caesium hexafluorouranate(V) [R-3, #148]
functional: HSE06
cell volume V (hexagonal axes): 497.6 Å³
number of formula units Z: 3

Ta2Co5ZnB2 [P4/mbm]
functional: r2SCAN
cell volume V: 217.2 Å³
number of atoms in the cell: 20
volume per atom: 10.86 Å³

Sb4S3Se3 [P21/m, #11]
functional: r²SCAN+D3(BJ)
cell volume V: 521.5 Å³
number of formula units Z: 2

CuLaSi [I41md, #109]
functional: r2SCAN
cell volume V (Z = 4): 256.2 Å³
volume per atom: 21.35 Å³